Sc₂PtGe in Fm-3m, element: Ge by r2SCAN, harmonic → r2SCAN-calculated lowest optical vibrational frequency at Γ (minus sign for imaginary modes) -74 cm^-1, frequency of the top phonon branch at Γ at the r2SCAN level, ignoring LO-TO splitting 222 cm^-1, lowest wavenumber of the cell-doubling phonons calculated with r2SCAN (negative if imaginary) -71 cm^-1, largest imaginary phonon frequency (r2SCAN, given as negative, 0 if none) -74 cm^-1, r²SCAN maximum phonon frequency ω_max 285 cm^-1
Ge₂Sb₂S₅ in P-3m1 by r2SCAN+rVV10, harmonic → r2SCAN-calculated lowest optical vibrational frequency at Γ (minus sign for imaginary modes) -86 cm^-1, frequency of the top phonon branch at Γ at the r2SCAN level, ignoring LO-TO splitting 293 cm^-1, lowest wavenumber of the cell-doubling phonons calculated with r2SCAN (negative if imaginary) -94 cm^-1, largest imaginary phonon frequency (r2SCAN, given as negative, 0 if none) -94 cm^-1, r²SCAN maximum phonon frequency ω_max 293 cm^-1